With r2SCAN, we obtain for silver phosphate in I-42m a cell volume V of 228.4 Å³, a number of atoms in the cell of 16 and a volume per atom of 14.28 Å³.
With r2SCAN+rVV10, we obtain for LaIrCl in P4/nmm a cell volume V (6 atoms) of 136.7 Å³.
With r2SCAN, we obtain for ErIrGe in Pnma a cell volume V of 218.3 Å³, a number of atoms in the cell of 12 and a volume per atom of 18.19 Å³.
With r2SCAN, we obtain for Sr₂ScNpS₆ in P2₁/c a cell volume V (Z = 2) of 489.6 Å³.
With SevenNet-0 (machine-learned potential), we obtain for Mg₂Zn₃CdO₆ in Cm a cell volume V of 313.3 Å³ and a number of atoms in the cell of 24.
With AM05, we obtain for rock-salt cadmium selenide a cell volume V of 180.0 Å³, a number of formula units Z of 4 and a volume per atom of 22.50 Å³.
Calculations on CuZnGaS₃ in Cm with HSE06 yield a cell volume V (24 atoms) of 464.0 Å³.
With r2SCAN, we obtain for CaGaSn in Pnma a cell volume V (12 atoms) of 299.2 Å³.